First-principles data

Compound, Space group, System, Theory, Remark, Result
Sr₃Pd₂Sn₄(001), C2/m, "Sr-terminated, with Sn beneath", r2SCAN, -, mean tensile surface stress (τ11 + τ22)/2 1.9 N/m
Sc2Zr4Al3N3, C2/c, -, r2SCAN, -, average partial charge on scandium by Bader partitioning 1.55 e; average partial charge on zirconium by Bader partitioning 1.48 e; average partial charge on aluminum by Bader partitioning -1.04 e; average partial charge on nitrogen by Bader partitioning -1.97 e
AgPb₂Br₅, C2/c, -, r2SCAN+rVV10, -, elastic modulus c44 13.4 GPa; elastic modulus c55 14.2 GPa; elastic modulus c66 10.8 GPa; elastic modulus c15 1.3 GPa; elastic modulus c25 -3.9 GPa; elastic modulus c35 -4.0 GPa
BaY₂Mg₂C₃, Pm, -, r2SCAN, the magnetic order is undecided, maximum magnetic moment on an individual atom 0.09 Bohr magnetons; magnetization 0.01 T; magnitude of the spin polarization at the Fermi level 2 %
zinc tantalate, C2, -, PBEsol, -, bulk modulus B 108 GPa
Pb₃CdSeTe₃, Amm2, -, HSE06, -, calculated direct band gap 1.127 eV
SrLi₂S₂, P-3m1, -, LDA, -, calculated direct band gap 3.596 eV
double perovskite Sr₂CaTeO₆, -, -, r2SCAN, -, ratio of bulk to shear moduli (K/G) 1.87; vl 6.30 km/s; shear wave velocity 3.52 km/s; average elastic wave velocity vm 3.91 km/s; Debye characteristic temperature 484 K; amorphous limit of the lattice thermal conductivity 1.3 W m⁻¹ K⁻¹